Computed values

When Ca8B3N8 (C2/m, #12) is calculated with r2SCAN meta-GGA, the magnetisation is 0.038 T and the spin polarisation at Fermi level is 61 %.

We ran r2SCAN meta-GGA on Hf2V3Ge (P63/mmc, #194) and found that its magnetisation is 0.12 T and its spin polarisation at Fermi level is 16 %.

We ran r²SCAN+U on Mn2Fe3Ti(PO4)6 (P1, #1) and found that its magnetisation is 0.37 T.

We ran r²SCAN+U on MnTi3Sb2(PO4)6 (P1) and found that its magnetisation is 0.072 T.

We ran r2SCAN meta-GGA on Sc2CrCo5B2 (P4/mbm) and found that its magnetisation is 0.060 T and its spin polarisation at Fermi level is 57 %.

When ScGa (Cmcm) is calculated with r2SCAN meta-GGA, the magnetisation is 0.055 T and the spin polarisation at Fermi level is 24 %.

When C9H8CuN4O3 (P-1, #2) is calculated with r²SCAN+rVV10, the magnetisation is 0.045 T.

When CeHg4Pb (P6/mmm, #191) is calculated with r2SCAN meta-GGA, the magnetisation is 0.093 T.

When TlFeSbF6 (P1, #1) is calculated with r²SCAN+U, the magnetisation is 0.30 T.

When Ag3SnCl8 (C222, #21) is calculated with r²SCAN+rVV10, the magnetisation is 0.009 T and the spin polarisation at Fermi level is -60 %.

When Ni3PdPt3 (R-3, #148) is calculated with r2SCAN meta-GGA, the magnetisation is 0.51 T and the spin polarisation at Fermi level is -63 %.

When Rb3PuCl6 (P21/c, #14) is calculated with r²SCAN+U, the magnetisation is 0.16 T.

When NiPd8Cu2 (C2/m) is calculated with r2SCAN meta-GGA, the magnetisation is 0.22 T and the spin polarisation at Fermi level is -43 %.

We ran r²SCAN+rVV10 on Cs2KNpCl6 (R-3m, #166) and found that its magnetisation is 0.13 T.

We ran r2SCAN meta-GGA on Y2C (Cmcm) and found that its magnetisation is 0.023 T and its spin polarisation at Fermi level is -8 %.

When Cs2HgOsF6 (C2/m) is calculated with r2SCAN meta-GGA, the magnetisation is 0.10 T.

When K2AuTeO6 (C2/m, #12) is calculated with r2SCAN meta-GGA, the magnetisation is 0.077 T and the spin polarisation at Fermi level is -98 %.

We ran r2SCAN meta-GGA on Rb2BaOsO4 (I-4) and found that its magnetisation is 0.15 T.

We ran r2SCAN meta-GGA on Y3CoGe2 (Pnma) and found that its magnetisation is 0.006 T and its spin polarisation at Fermi level is -53 %.

We ran r2SCAN meta-GGA on Mn3Pd12Pt (P4/mmm, #123) and found that its magnetisation is 0.80 T and its spin polarisation at Fermi level is -48 %.

When KPu(SO4)2 (P-1, #2) is calculated with r2SCAN meta-GGA, the magnetisation is 0.37 T.

We ran r2SCAN meta-GGA on Y6Rh2Bi (Immm, #71) and found that its magnetisation is 0.022 T and its spin polarisation at Fermi level is -15 %.

When AlTa4Te4Se4 (F-43m) is calculated with r²SCAN+rVV10, the magnetisation is 0.032 T.

When BaPu(BO3)2 (R-3) is calculated with r²SCAN+U, the magnetisation is 0.32 T.